DFT results

Compound	Space group	Functional	Unit cell volume (Z = 2) [Å³]	Volume per atom [Å³]
LuSbO4	P21/c	DFT (r2SCAN)	152.1	12.68